First-principles data

| crystal | space group | theory | result |
|---|---|---|---|
| rock-salt InN | Fm-3m, No. 225 | revPBE+D3(BJ) | volume of the conventional unit cell 100.4 Å³; number of formula units Z 4; volume per atom 12.55 Å³ |
| zinc-blende AlAs | - | DFT-PBE | volume of the conventional unit cell (Z = 4) 188.5 Å³ |
| Ga2InN2Sb | P3m1, No. 156 | rev-vdW-DF2 | volume of the conventional unit cell 110.0 Å³; number of formula units Z 1 |
| SrCuN | P42/mmc, No. 131 | DFT-r2SCAN | volume of the conventional unit cell (Z = 2) 103.9 Å³; volume per atom 17.31 Å³ |
| Mg2GaPN4 | Pmn21, No. 31 | r2SCAN+rVV10 | volume of the conventional unit cell (16 atoms) 174.7 Å³ |
| Hf2PdAu3 | P4mm | DFT-r2SCAN | volume of the conventional unit cell 107.5 Å³; number of formula units Z 1 |
| KBe2BO3F2 | R-3c, No. 167 | PET-OMat-S (machine-learned potential) | volume of the conventional unit cell (hexagonal axes, Z = 6) 673.6 Å³ |
| Ca3PCl3 | Pm-3m, No. 221 | PET-OMAD-S+D3(BJ) (machine-learned potential) | volume of the conventional unit cell 171.0 Å³; number of atoms in the cell 7 |
| ZnAs | Pbca, No. 61 | DFT-PBE | volume of the conventional unit cell 320.9 Å³; number of formula units Z 8 |
| Al6N2P3As | P3m1, No. 156 | DFT-r2SCAN | volume of the conventional unit cell 206.5 Å³; number of formula units Z 1 |
| TiTa2C2 | Immm | r2SCAN+rVV10 | volume of the conventional unit cell (Z = 2) 126.3 Å³ |
| Cs4Ge(P2Se6)2 | Pca21 | HSE06+D3 | volume of the conventional unit cell (84 atoms) 2554 Å³ |